Computed values

SrUB₂O₆ (R-3, #148) by r²SCAN+U -> magnetic moment per formula unit 2.0 μB
Sn₂CuCoHf₂ (P3m1, #156) by r²SCAN -> net magnetic moment 0.00 μB/formula unit
CuNiRh (P4mm, #99) by AM05 (remark: another spin order may be lower) -> magnetic moment 1.11 μB per formula unit
UNa₂Br₆ (Fm-3m, #225) by HSE (remark: another spin order may be lower) -> net magnetic moment 2.00 μB per formula unit